Task: estimate the r2SCAN+rVV10 result for R-3m MgB9N (10-11) with a Pnma NiGe (011) overlayer (remark: this method failed a lab check: work of separation).
Answer: work of interfacial separation 2.38 J m⁻²

Task: estimate the r2SCAN+rVV10 result for P63/mmc MoSe2 (0001) with a P21/c As2Se3 (010) overlayer.
Answer: work of interfacial separation 0.292 J m⁻², closest atomic contact across the interface 3.32 angstrom and interface dipole barrier -0.00431 eV

Task: estimate the r2SCAN+rVV10 result for P21/c TaON (100) with a Cmcm Gd3NbO7 (010) overlayer.
Answer: work of interfacial separation 1.77 J m⁻², closest atomic contact across the interface 1.88 angstrom and interface dipole barrier -0.189 eV

Q: What does r2SCAN+rVV10 give for Fm-3m Au (110) with a Fm-3m Co2MnSi (110) overlayer?
A: The work of interfacial separation is 3.02 J m⁻², the closest atomic contact across the interface is 2.55 angstrom and the V_CPD is -0.331 eV.

Task: estimate the r2SCAN+rVV10 result for Pm-3m SrTl (100) with a Fd-3m LaRh2 (100) overlayer.
Answer: work of interfacial separation 2.35 J m⁻², closest atomic contact across the interface 2.60 angstrom and V_CPD -0.000811 eV

Q: What does r2SCAN+rVV10 give for P213 PdGa (100) with an I41/amd YSi2 (001) overlayer?
A: The work of interfacial separation is 2.04 J m⁻², the closest atomic contact across the interface is 2.25 angstrom and the V_CPD is 0.00257 eV.

Q: What does r2SCAN+rVV10 give for Pbcn V2C(111) on Pnnm Pd2B(010)?
A: The work of interfacial separation is 3.86 J m⁻², the closest atomic contact across the interface is 1.67 angstrom and the V_CPD is -0.75 eV.

Task: estimate the r2SCAN+rVV10 result for P4/nmm SnO(001) on Pm-3m LaAlO3(100).
Answer: work of interfacial separation 0.69 J m⁻², closest atomic contact across the interface 2.12 angstrom and interface dipole barrier 1.36 eV

Task: estimate the r2SCAN+rVV10 result for I-42d AgGaTe2 (110) with a P63/m Nb3Te4 (10-10) overlayer (remark: this method failed a lab check: work of separation).
Answer: work of interfacial separation 0.78 J m⁻²

Q: What does r2SCAN+rVV10 give for C2/m SrBi2O4 (100) with a F-43m AlSb (110) overlayer?
A: The work of interfacial separation is 0.83 J m⁻², the closest atomic contact across the interface is 1.79 angstrom and the interface dipole barrier is 3.02 eV.

Q: What does r2SCAN+rVV10 give for R-3m Bi2Te3 (0001) with a P-3m1 Ag2BaS2 (0001) overlayer?
A: The work of interfacial separation is 0.516 J m⁻², the closest atomic contact across the interface is 2.85 angstrom and the interface dipole barrier is 0.492 eV.

Q: What does r2SCAN+rVV10 give for F-43m CdTe (111)B with a R-3m MgB9N (0001) overlayer?
A: The work of interfacial separation is 1.02 J m⁻², the closest atomic contact across the interface is 2.34 angstrom and the interface dipole barrier is -0.622 eV.

Q: What does r2SCAN+rVV10 give for Pnma SrH2 (001) with a P4/nmm TmOI (001) overlayer?
A: The work of interfacial separation is 0.222 J m⁻², the closest atomic contact across the interface is 3.10 angstrom and the interface dipole barrier is -0.448 eV.

Q: What does r2SCAN+rVV10 give for R-3m RbLaSe2 (10-14) with a Fm-3m ErAs (100) overlayer (remark: this method failed a lab check: work of separation)?
A: The work of interfacial separation is 0.59 J m⁻².

Q: What does r2SCAN+rVV10 give for P-3m1 Nd2O3 (0001) with a P63/mmc BN (0001) overlayer?
A: The work of interfacial separation is 0.38 J m⁻², the closest atomic contact across the interface is 3.09 angstrom and the interface dipole barrier is -0.18 eV.

Q: What does r2SCAN+rVV10 give for Fd-3m Ge (100) with a P42/mnm TaO2 (110) overlayer (remark: this method failed a lab check: work of separation)?
A: The work of interfacial separation is 1.24 J m⁻².

Task: estimate the r2SCAN+rVV10 result for R-3c IrF3 (01-12) with an Im-3m Ta (110) overlayer, lattice match 4 (remark: this method failed a lab check: work of separation).
Answer: work of interfacial separation 3.50 J m⁻²

Q: What does r2SCAN+rVV10 give for F-43m InAs (110) with an I41/amd TiO2 (101) overlayer?
A: The work of interfacial separation is 0.212 J m⁻², the closest atomic contact across the interface is 1.85 angstrom and the interface dipole barrier is 0.410 eV.

Q: What does r2SCAN+rVV10 give for Pnma Sn2S3(001) on Cmcm BaCu4S3(011)?
A: The work of interfacial separation is 0.55 J m⁻², the closest atomic contact across the interface is 2.25 angstrom and the interface dipole barrier is 0.10 eV.

Q: What does r2SCAN+rVV10 give for P-3m1 Rb2PtC2 (10-10) with a Pm-3m NdZn (110) overlayer (remark: this method failed a lab check: work of separation)?
A: The work of interfacial separation is 0.42 J m⁻².

Q: What does r2SCAN+rVV10 give for F-43m GaAs (110) with a F-43m NbFeSb (110) overlayer?
A: The work of interfacial separation is 2.50 J m⁻², the closest atomic contact across the interface is 2.35 angstrom and the interface dipole barrier is 0.149 eV.

Task: estimate the r2SCAN+rVV10 result for I4/mmm NbPd3(001) on P-43m Cu3NbSe4(110), fit 2 (remark: this method failed a lab check: work of separation).
Answer: work of interfacial separation 2.15 J m⁻²

Q: What does r2SCAN+rVV10 give for Pbcn MgTe2O5 (010) with a Cmcm CaSO4 (100) overlayer?
A: The work of interfacial separation is 0.862 J m⁻², the closest atomic contact across the interface is 2.00 angstrom and the interface dipole barrier is 0.193 eV.

Task: estimate the r2SCAN+rVV10 result for P-3m1 ZrS2 (0001) with a Fm-3m TiC (100) overlayer (remark: this method failed a lab check: work of separation).
Answer: work of interfacial separation 0.60 J m⁻²